vacancy-ordered double perovskite Cs2HfBr6 (Fm-3m) by HSE06 => volume 38.5 Å³ per atom
Ti4Si3Ge (P2/m, #10), neutral Si-site vacancy (V_Si) (site 3 of 3), 32-atom supercell, referenced to the pure elements by PBEsol => formation energy 2.41 eV
TiGe2/O-terminated diamond(100) metal-semiconductor junction by r2SCAN => interface energy -2.99 J/m²
Co(0001) on TaN(10−11) (ε-TaN structure) by r2SCAN+rVV10 (remark: this method failed its lab check) => work of separation 3.55 J/m², work of adhesion (at most twice the metal's surface energy) 3.55 J/m², contact angle 67 degrees
(010)-oriented AlNi2Pt3 surface (Cmmm, #65), 11.6 Å slab by r2SCAN (remark: doubtful) => work function 5.06 eV
AgSrP (P63/mmc, #194), holes by HSE06 + spin-orbit coupling => Seebeck coefficient at 300 K (doping 1e+18 per cm³) 378 μV/K, Seebeck coefficient at 300 K (doping 1e+19 per cm³) 192 μV/K, Seebeck coefficient at 300 K (doping 1e+20 per cm³) 59 μV/K
Cu10Zn (C2/m) by r2SCAN => nearest neighbours (Cu–Cu) 2.52 Å, nearest neighbours (Cu–Zn) 2.55 Å
RbZnH2Se2O6Cl (P2/c, #13), Rb-site vacancy (V_Rb), in the growth limit that most favours this defect by r2SCAN with HSE06 band edges (remark: further charges may be stable) => formation energy with Fermi level in mid gap 0.45 eV
CuYBaS3 (Cmcm, #63), holes by HSE06 + spin-orbit coupling => Seebeck coefficient at 600 K (doping 1e+18 per cm³) 646 μV/K, Seebeck coefficient at 600 K (doping 1e+19 per cm³) 449 μV/K, Seebeck coefficient at 600 K (doping 1e+20 per cm³) 262 μV/K, Seebeck coefficient at 600 K (doping 1e+21 per cm³) 108 μV/K
BaGeBi2 (Cmcm, #63) by LDA (remark: doubtful) => density of states within about 0.2 eV of the Fermi level 0.366 states/eV per atom
CdZn2BeTe4 (P-42m, #111) by PBEsol => lowest optical phonon at the zone centre (negative if imaginary) 45.41 cm⁻¹
Ru2NiPt8Au (Pmm2), 1 + 1 superlattice by PBEsol+DMFT => largest lasting moment of a d shell in the paramagnet 0.437 μB, largest instantaneous moment of a d shell 1.666 μB, mass enhancement of the quasiparticles 1.270